Computed values

compound	space group	method	unsigned quadrupole coupling constant (QCC) of V [MHz]	max. NQR freq. (V) [MHz]
NbRh3V2	P4/mmm, no. 123	r2SCAN	1.30	0.279